Computed values

Formula & Space group & Case & Functional & Remark & Substitution energy [eV] \\
\hline
AuGeAs₂ & I4̄2d & Ag-for-Au substitution (AgAu), site fraction 1/8 & MACE-MPA-0 (machine-learned potential) & - & 0.24 \\
ilmenite-type SnZnO₃ & R3̄ & Nb-for-Zn substitution (NbZn), site fraction 1/8 & r2SCAN+D3(BJ)-ATM & - & 0.14 \\
BeZn3Se4 & P-43m & As substituting for Se, 1 in 16 & r2SCAN+D4 & - & 2.29 \\
scheelite-type CaMoO4 & I41/a & Ni substituting for Mo, 1 in 4 & GGA-PBEsol & doubtful: it relaxed to a cell whose proportions differ from the given one's by over 8% & 10.15 \\